Crystal & Space group & Theory & Main peak of electron energy loss by TDDFT [eV] \\
\hline
Zr9Mo4O3 & P63/mmc & time-dependent r2SCAN & 19.8 \\